Computed values

crystal	symmetry	case	functional	superconducting temperature by anisotropic Eliashberg theory in r2SCAN, with any correction for spin-orbit coupling [K]
CaNi6Si4	P-6m2, no. 187	-	anisotropic Eliashberg theory in r2SCAN	0.0
Nb2InN	P63/mmc	spin-orbit: if heavy	anisotropic Eliashberg theory in r2SCAN	11.2